Computed values

| crystal | symmetry | case | theory | remark | result |
|---|---|---|---|---|---|
| monoclinic HgCd2ZnLa4Si4 | C2, no. 5 | at 6 GPa | GGA-PBEsol | - | density of states within about 0.4 eV of the Fermi level 0.622 states/eV per atom |
| amorphous In0.57Hf0.25Al0.18O1.625 | - | - | r2SCAN+rVV10 | a learned potential made the glass | harmonic heat capacity (500 K) 0.416 J/(g K); harmonic heat capacity (600 K) 0.430 J/(g K) |
| triclinic CsC4O3N2H4I | P-1, no. 2 | - | r²SCAN | - | shear modulus 5.8 GPa; Young's modulus 15.1 GPa; Poisson ratio 0.29; density 2.71 g/cm³; hydrostatic bulk modulus 11.0 GPa; universal anisotropy index 1.8 |
| orthorhombic Lu4LiGe4 | Pnma, no. 62 | - | r²SCAN | - | formation energy -0.86 eV per atom |
| Sr3AsClBr2 | P4/mmm | +1% biaxial strain in the (001) plane, other dimensions held | HSE | - | mean distance to the nearest neighbour 3.118 Å; shortest distance from Cl to its first shell of neighbours 3.118 Å; longest distance from Cl to its first shell of neighbours 3.118 Å |
| orthorhombic MoTlRb2Br6 | Pmmn, no. 59 | - | r2SCAN+U+rVV10 | - | mean Bader basin volume (Rb) 30.2 Å³; mean Bader basin volume (Tl) 31.4 Å³; mean Bader basin volume (Mo) 15.2 Å³; mean Bader basin volume (Br) 38.9 Å³ |
| monoclinic NpNa5O6 | C2/m, no. 12 | p-type carriers | r2SCAN with spin–orbit coupling | The undoped crystal's own electrons and holes change the coefficient by 10 μV/K or more up to 10¹⁹ per cm³ at 900 K, and the second set's often at heavier doping and lower temperature too. Those values hang on the gap, and on giving electrons and holes the same relaxation time. r2SCAN usually makes a gap too narrow. HSE06 gives these bands a gap of 2.94 eV; The holes are so heavy that they may hop rather than move in bands, which the calculation assumes | Seebeck coefficient at 300 K (doping 1e+18 per cm³) 813 μV/K; Seebeck coefficient at 300 K (doping 1e+19 per cm³) 614 μV/K; Seebeck coefficient at 300 K (doping 1e+20 per cm³) 416 μV/K; Seebeck coefficient at 300 K (doping 1e+21 per cm³) 216 μV/K |
| orthorhombic In2Co | Fddd, no. 70 | - | r2SCAN+rVV10 | the magnetic order is undecided | net magnetic moment 0.00 μB per atom |